Formula  Symmetry  Case  Method  Remark  Theoretical band-gap energy [eV]
In6AlGaPtO8  F-43m  -  HISS+SOC  -  2.19
TaWMoAs₃  R3, No. 146  -  MS-PBEl  -  0.00
NaInTeS  Cc, No. 9  -  DFT-HSE06  -  2.44
HfSiC₂  Pmn2₁, No. 31  -  HSEsol  -  0.00
CoAl₃O₄F₄  Pmm2, No. 25  -  r²SCAN+U+rVV10  -  2.60
ZrPd₇  Fm3̄m, No. 225  3 GPa  DFT-HSE06  -  0.00
EuGaF₆  Fm3̄m, No. 225  -  DFT-HSE06  -  5.11
Ca2GdO3  P-3m1  -  DFT-HSE06  -  0.00
Zr4NiGa  P4/mcc  at 12 GPa  DFT-r2SCAN  -  0.00
PrLuTeO6  I4  -  r²SCAN0  4f levels left out  6.40
CrNbCN  R3m, No. 160  (112̄0) surface plane, 9.2-Å-thick slab  DFT-HSE06  -  0.00
CuBSeS  I2₁2₁2₁, No. 24  superlattice with 1/1 periodicity  DFT-HSE06  -  2.58
La₁₄Ti₁₂O₄₅  P312, No. 149  -  r²SCANh  -  4.07
Sr₄GeSi₃  Pmm2, No. 25  -  DFT-HSE06  -  0.00
InGaCl₄  Pnma, No. 62  -  DFT-HSE06  -  4.47
HgMnSbI₆  P312, No. 149  -  DFT-HSE06  -  0.00
C₁₂H₁₇ClN₃O₆  Fdd2, No. 43  -  DFT-HSE06  -  2.13
apatite-type Pb₅V₃O₁₂F  -  -  DFT-HSE06  -  4.05
NiTe  R3̄m, No. 166  uniaxial strain ∥ [11̄00]: -1%  r²SCAN+D3(BJ)  -  0.00
MnAsTe  P2₁/c, No. 14  -  DFT-HSE06  -  0.00
TiF  R-3m  at 3 GPa  HSE06+D3(BJ)  -  0.00
C₁₃H₁₁CuN₃O₅S  P1, No. 1  -  DFT-HSE06  -  3.52
CuAlSiTe4  Pc  -  DFT-HSE06  -  1.17
KErIn2Br6  R3  -  r²SCAN+rVV10  4f levels left out  3.53